GaP₂Se₄Zr₄ [P2/m, #10] / DFT-r2SCAN / cell volume V: 248.2 Å³ / number of atoms in the cell: 11
Sc5GeSe2S3 [C2/m] / DFT-HSE06 / cell volume V (Z = 2): 453.1 Å³
CdGeS₄Tl₂ [I-42m, #121] / MACE-MPA-0 (machine-learned potential) / cell volume V: 420.4 Å³ / number of formula units Z: 2
Ba₂P [I4/mmm, #139] / DFT-HSE06 / cell volume V: 430.4 Å³ / number of formula units Z: 4
Ag₂CsI₃ [Pnma, #62] / PBE0 / cell volume V (24 atoms): 1030 Å³ / volume per atom: 42.93 Å³
C6H4CaN2O5 [P21/c] / r2SCAN+rVV10 / cell volume V (72 atoms): 764.6 Å³ / volume per atom: 10.62 Å³
hexagonal GePd₂ [P-62m, #189] / DFT-HSE06 / cell volume V (9 atoms): 134.2 Å³
TiSHCl [R3m] / CHGNet 0.3.0+D3(BJ) (machine-learned potential) / cell volume V (hexagonal axes): 176.3 Å³ / number of formula units Z: 3 / volume per atom: 14.69 Å³